Calculated properties

sodium sulfhydrate (NaHS) (space group R3m) was studied in r²SCAN with independent particles and r²SCAN's gap, where absorption reaches 1 per μm, where its threshold energy hν for an absorption coefficient of 1 per micron equals 3.94 eV.
Within r²SCAN with independent particles and HSE06's gap, where absorption reaches 1 per μm, Ca3SbH(BH4)2 (space group P21) (gap: HSE06, wavelength: 589, thickness: 500) is found to have a threshold energy hν for an absorption coefficient of 1 per micron of 2.74 eV.